Computed values

At the Boltzmann equation in r²SCAN+U level, trigonal Bi1 I1 Ni1 O6 (P-31c, no. 163) (remark: without scattering by spins) shows a maximum-to-minimum directional phonon thermal conductivity ratio at room temperature from r²SCAN+U of 1.16, a r2SCAN+U phonon thermal conductivity at room temperature in the direction of poorest heat conduction of 4.24 W/m-K and a directionally averaged κ_L at room temperature (BTE, r2SCAN+U) of 4.69 W/m-K.